Calculated properties

compound & space group & functional & result \\
\hline
Cl$_{6}$KTl$_{2}$V & #148 & r²SCAN+U+rVV10 & hole mass (in the ab plane) 3.3 m_e; hole mass (along c) 19 m_e \\
NaLuTe2 & R-3m & r²SCAN+rVV10 & hole mass (in the ab plane) 0.34 m_e; hole mass (along c) 2.7 m_e \\
C$_{2}$H$_{8}$N$_{10}$O$_{4}$ & #14 & r²SCAN+rVV10 & hole mass (at 12° from [101]) 8.0 m_e; hole mass (along b) 16 m_e; hole mass (at 4° from [10−1]) 23 m_e \\
BiF$_{8}$H$_{2}$Na & #2 & r²SCAN+rVV10 & hole mass (at 10° from [1−10]) 5.0 m_e; hole mass (at 9° from [110]) 13 m_e \\
B$_{4}$Ba$_{5}$F$_{2}$O$_{10}$ & #15 & r2SCAN & hole mass (along c) 3.2 m_e; hole mass (along b) 8.9 m_e \\
AsBeK & #62 & r2SCAN & hole mass (along b) 0.15 m_e; hole mass (along a) 18 m_e; hole mass (along c) 34 m_e \\
H$_{2}$KS$_{2}$Tl & #87 & r2SCAN & hole mass (in the ab plane) 0.77 m_e; hole mass (along c) 1.0 m_e \\
AgCa$_{2}$Cs$_{3}$F$_{9}$ & #12 & r2SCAN & hole mass (along b) 22 m_e; hole mass (at 19° from [10−1]) 43 m_e \\